Simulation summary

Compound & Space group & Functional & Result \\
\hline
GeSi$_{2}$N$_{4}$ & R3m & CHGNet 0.3.0 (machine-learned potential) & volume of the unit cell (hexagonal axes) 382.1 Å³; number of atoms in the cell 42 \\
Ta2Fe4AlSi & P4/mmm & r²SCAN & cell volume 100.7 Å³; number of formula units Z 1 \\